| compound | space group | case | functional | remark | result |
|---|---|---|---|---|---|
| ScCuSrSe$_3$ | P2$_1$/m, monoclinic | F on the Se site, 2e site, x = 0.55, y = 0.25, z = 0.84, in the growth limit that most favours the defect | r2SCAN with HSE06 band edges | - | formation energy with Fermi level at valence band top (charge +1) 1.04 eV; formation energy with Fermi level at valence band top (charge 0) 2.31 eV |
| BaSbO$_4$B | Pnma, orthorhombic | N on the O site, 8d (0.21, 0.51, 0.39), at the defect's most favourable chemical potentials | r2SCAN with HSE06 band edges | - | formation energy with Fermi level at valence band top (charge +1) 2.37 eV; formation energy with Fermi level at valence band top (charge 0) 2.95 eV; formation energy with Fermi level at valence band top (charge -1) 4.74 eV |
| ZnHoCsTe$_3$ | Cmcm, orthorhombic | H interstitial, Δμ at the growth limit of lowest defect ΔH$_f$ | r2SCAN+rVV10 with HSE06 band edges | further charges may be stable | formation energy with Fermi level at valence band top (charge +1) 1.17 eV; formation energy with Fermi level at valence band top (charge -1) 2.97 eV |
| K$_3$P$_6$N$_{11}$ | P4$_1$32, cubic | N self-interstitial, equilibrated with the crystal's decomposition phases | r2SCAN with HSE06 band edges | - | formation energy with Fermi level at valence band top (charge +3) 3.00 eV; formation energy with Fermi level at valence band top (charge +2) 2.18 eV; formation energy with Fermi level at valence band top (charge +1) 2.63 eV; formation energy with Fermi level at valence band top (charge 0) 4.65 eV; formation energy with Fermi level at valence band top (charge -3) 12.30 eV |
| ZnRh2Se4 | Fd-3m | interstitial Zn, in the growth that favours it most | r2SCAN with HSE06 band edges | further charges may be stable | formation energy with Fermi level at valence band top (charge +2) 0.97 eV; formation energy with Fermi level at valence band top (charge +1) 1.64 eV; formation energy with Fermi level at valence band top (charge 0) 2.32 eV |
| Zn$_5$SeS$_4$ | I$\bar{4}$m2, tetragonal | F on the Se site, Δμ at the growth limit of lowest defect ΔH$_f$ | r2SCAN with HSE06 band edges | - | formation energy with Fermi level at valence band top (charge +1) -0.61 eV; formation energy with Fermi level at valence band top (charge -1) 3.69 eV |
| BiGeTe$_3$ | P$\bar{3}$1m, trigonal | Sb on the Te site, Δμ at the growth limit of lowest defect ΔH$_f$ | r2SCAN+rVV10 with HSE06 band edges | - | formation energy with Fermi level at valence band top (charge +1) 0.89 eV; formation energy with Fermi level at valence band top (charge 0) 0.89 eV; formation energy with Fermi level at valence band top (charge -1) 0.91 eV |
| strontium gallate | P2$_1$/c, monoclinic | Mn on the Ga site, 4e site, x = 0.22, y = 0.56, z = 0.37, in the growth limit that most favours the defect | r2SCAN with HSE06 band edges | further charges may be stable | formation energy with Fermi level at valence band top (charge +2) -3.34 eV; formation energy with Fermi level at valence band top (charge +1) -1.71 eV; formation energy with Fermi level at valence band top (charge -1) 4.54 eV |
| Cu2InAlS4 | I-42m | N on S's site, in the growth that favours it most | r2SCAN with HSE06 band edges | further charges may be stable | formation energy with Fermi level at valence band top (charge 0) 2.47 eV; formation energy with Fermi level at valence band top (charge -1) 3.14 eV |
| ZnSnF6 | R-3 | Sn on Zn's site, in the growth that favours it most | r2SCAN with HSE06 band edges | further charges may be stable | formation energy with Fermi level at valence band top (charge +2) -7.55 eV; formation energy with Fermi level at valence band top (charge +1) -3.31 eV; formation energy with Fermi level at valence band top (charge 0) 0.80 eV |
| AlGaO$_3$ | Pna2$_1$, orthorhombic | Mg on the Ga site, under growth conditions most conducive to the defect, on the 4a site at (0.18, 0.84, 0.19) | r2SCAN with HSE06 band edges | further charges may be stable | formation energy with Fermi level at valence band top (charge +1) 1.94 eV; formation energy with Fermi level at valence band top (charge -1) 2.97 eV |
| 2H-WS2 | P63/mmc | N on S's site, in the growth that favours it most | r2SCAN+rVV10 with HSE06 band edges | - | formation energy with Fermi level at valence band top (charge 0) 1.49 eV; formation energy with Fermi level at valence band top (charge -1) 1.65 eV |
| Sc$_4$C$_3$ | I$\bar{4}$3d, cubic | H interstitial, Δμ at the growth limit of lowest defect ΔH$_f$ | r2SCAN with HSE06 band edges | - | formation energy with Fermi level at valence band top (charge +1) 1.28 eV; formation energy with Fermi level at valence band top (charge -1) 1.97 eV |
| 8H-carborundum | - | B on the Si site, Wyckoff position 2b at (1/3, 2/3, 0.75), growth conditions that minimize the defect formation energy | r2SCAN with HSE06 band edges | further charges may be stable | formation energy with Fermi level at valence band top (charge -1) 2.96 eV |
| ZnCdS$_2$ | Pna2$_1$, orthorhombic | S-on-Zn antisite defect, Δμ at the growth limit of lowest defect ΔH$_f$ | r2SCAN with HSE06 band edges | - | formation energy with Fermi level at valence band top (charge +2) 1.06 eV; formation energy with Fermi level at valence band top (charge +1) 1.40 eV; formation energy with Fermi level at valence band top (charge 0) 2.16 eV; formation energy with Fermi level at valence band top (charge -1) 4.07 eV; formation energy with Fermi level at valence band top (charge -2) 6.13 eV |
| CdMgTe$_2$ | R3m, rhombohedral | Mg vacancy, Δμ at the growth limit of lowest defect ΔH$_f$ | r2SCAN+rVV10 with HSE06 band edges | - | formation energy with Fermi level at valence band top (charge +2) 1.60 eV; formation energy with Fermi level at valence band top (charge 0) 2.36 eV; formation energy with Fermi level at valence band top (charge -1) 2.55 eV; formation energy with Fermi level at valence band top (charge -2) 3.60 eV |
| ilmenite-type VCuO$_3$ | R$\bar{3}$, rhombohedral | vanadium vacancy, Δμ at the growth limit of lowest defect ΔH$_f$ | r2SCAN with HSE06 band edges | further charges may be stable | formation energy with Fermi level at valence band top (charge -5) 6.78 eV |
| CaSc2TiO6 | R3 | La on Ca's site, in the growth that favours it most | r2SCAN with HSE06 band edges | further charges may be stable | formation energy with Fermi level at valence band top (charge +1) -3.23 eV; formation energy with Fermi level at valence band top (charge 0) 0.95 eV |
| CdCu$_2$GeTe$_3$S | Cm, monoclinic | Sb on the Ge site, Δμ at the growth limit of lowest defect ΔH$_f$ | r2SCAN+rVV10 with HSE06 band edges | - | formation energy with Fermi level at valence band top (charge +1) 0.60 eV; formation energy with Fermi level at valence band top (charge 0) 1.15 eV; formation energy with Fermi level at valence band top (charge -1) 1.95 eV |
| Al2CuAgTe4 | I-4, No. 82 | vacancy on the Te sublattice, in the growth that favours it most | r2SCAN+rVV10 with HSE06 band edges | - | formation energy with Fermi level at valence band top (charge +2) 1.92 eV; formation energy with Fermi level at valence band top (charge +1) 2.71 eV; formation energy with Fermi level at valence band top (charge 0) 2.14 eV; formation energy with Fermi level at valence band top (charge -1) 3.38 eV; formation energy with Fermi level at valence band top (charge -2) 5.02 eV; formation energy with Fermi level at valence band top (charge -3) 7.52 eV |
| orthorhombic diantimony triselenide | - | N on the Se site, 4c position, (x, y, z) = (0.37, 0.25, 0.55), growth chemical potentials minimizing the defect's E$_{form}$ | r2SCAN+rVV10 with HSE06 band edges | - | formation energy with Fermi level at valence band top (charge +3) 2.35 eV; formation energy with Fermi level at valence band top (charge +2) 2.53 eV; formation energy with Fermi level at valence band top (charge +1) 2.87 eV; formation energy with Fermi level at valence band top (charge -1) 3.09 eV |
| GeAs2O4 | P21/c | interstitial As, in the growth that favours it most | r2SCAN with HSE06 band edges | further charges may be stable | formation energy with Fermi level at valence band top (charge +3) -0.73 eV; formation energy with Fermi level at valence band top (charge +1) 1.01 eV; formation energy with Fermi level at valence band top (charge 0) 2.46 eV; formation energy with Fermi level at valence band top (charge -1) 4.00 eV; formation energy with Fermi level at valence band top (charge -2) 7.13 eV |
| ZnCd$_2$MgTe$_4$ | I$\bar{4}$, tetragonal | Cd-on-Zn antisite defect, Δμ at the growth limit of lowest defect ΔH$_f$ | r2SCAN+rVV10 with HSE06 band edges | - | formation energy with Fermi level at valence band top (charge 0) 0.01 eV |
| Ti$_3$Ca$_2$O$_8$ | C2/m, monoclinic | H interstitial, Δμ at the growth limit of lowest defect ΔH$_f$ | r2SCAN with HSE06 band edges | further charges may be stable | formation energy with Fermi level at valence band top (charge +1) -2.37 eV; formation energy with Fermi level at valence band top (charge 0) 1.36 eV; formation energy with Fermi level at valence band top (charge -1) 5.82 eV |
| BeMgSe$_2$ | I$\bar{4}$2d, tetragonal | Be self-interstitial, Δμ at the growth limit of lowest defect ΔH$_f$ | r2SCAN with HSE06 band edges | - | formation energy with Fermi level at valence band top (charge +2) -1.63 eV; formation energy with Fermi level at valence band top (charge +1) 1.05 eV; formation energy with Fermi level at valence band top (charge 0) 3.38 eV; formation energy with Fermi level at valence band top (charge -1) 7.30 eV; formation energy with Fermi level at valence band top (charge -2) 11.27 eV |
| Zr$_7$Sr$_2$O$_{16}$ | R$\bar{3}$, rhombohedral | Zr self-interstitial, Δμ at the growth limit of lowest defect ΔH$_f$ | r2SCAN with HSE06 band edges | further charges may be stable | formation energy with Fermi level at valence band top (charge +4) -11.25 eV; formation energy with Fermi level at valence band top (charge +3) -7.67 eV; formation energy with Fermi level at valence band top (charge +2) -4.02 eV; formation energy with Fermi level at valence band top (charge +1) 0.14 eV |
| Ga$_2$Cu$_2$Te$_3$S | C2, monoclinic | Mg on the Cu site, Δμ at the growth limit of lowest defect ΔH$_f$ | r2SCAN+rVV10 with HSE06 band edges | - | formation energy with Fermi level at valence band top (charge +1) 0.39 eV; formation energy with Fermi level at valence band top (charge 0) 1.86 eV; formation energy with Fermi level at valence band top (charge -1) 3.62 eV |
| magnesium carbodiimide | P6$_3$/mmc, hexagonal | Li interstitial, Δμ at the growth limit of lowest defect ΔH$_f$ | r2SCAN with HSE06 band edges | further charges may be stable | formation energy with Fermi level at valence band top (charge +1) -1.27 eV; formation energy with Fermi level at valence band top (charge 0) 2.35 eV |
| In$_2$BaSe$_4$ | Fddd, orthorhombic | N on the Se site, Wyckoff site 32h, x = 0.0, y = 0.09, z = 0.25, growth conditions giving the lowest defect formation energy | r2SCAN+rVV10 with HSE06 band edges | - | formation energy with Fermi level at valence band top (charge +1) 4.02 eV; formation energy with Fermi level at valence band top (charge 0) 3.26 eV; formation energy with Fermi level at valence band top (charge -1) 4.12 eV |
| Ba2ZnSb2 | Ibam | Tb on Ba's site, in the growth that favours it most | r2SCAN+rVV10 with HSE06 band edges | - | formation energy with Fermi level at valence band top (charge +1) 0.64 eV; formation energy with Fermi level at valence band top (charge 0) 1.41 eV |
| strontium yttrate | Cmcm, orthorhombic | O vacancy, 4c position, (x, y, z) = (0, 0.45, 0.25), growth chemical potentials minimizing the defect's E$_{form}$ | r2SCAN with HSE06 band edges | further charges may be stable | formation energy with Fermi level at valence band top (charge +2) -6.18 eV; formation energy with Fermi level at valence band top (charge +1) -3.24 eV; formation energy with Fermi level at valence band top (charge 0) 1.27 eV |
| Ag3Sn2Si3P6 | I-43m | Sn vacancy, in the growth that favours it most | r2SCAN with HSE06 band edges | further charges may be stable | formation energy with Fermi level at valence band top (charge 0) 0.57 eV; formation energy with Fermi level at valence band top (charge -1) 0.59 eV; formation energy with Fermi level at valence band top (charge -2) 0.69 eV |